1. Cr3C(011)/rhombohedral LaAlO3(11-20) interface: r2SCAN+rVV10 (remark: this method failed a lab check: work of separation) work of separation 2.17 J/m²
2. BeAl2O4(100)/Bi2O2Te(112) interface: r2SCAN+rVV10 work of separation 1.27 J/m², shortest distance across 1.81 Å, interface dipole 0.48 eV
3. Sr3SiO(010)/BaSiF6(10-10) interface: r2SCAN+rVV10 work of separation 1.06 J/m², shortest distance across 2.47 Å, interface dipole -0.378 eV
4. Cu6Sn5(001)/CoPt(100) interface: r2SCAN+rVV10 work of separation 3.50 J/m², shortest distance across 2.51 Å, contact potential -0.23 eV